With r²SCAN, we obtain for PuPaCa₂O₈ (space group Cmmm) a net magnetic moment μ of 0.1 μB/atom.
Calculations on Ga₃InZr₆ (space group Cmcm) with r²SCAN yield a net magnetic moment μ of 0.0 μB/atom.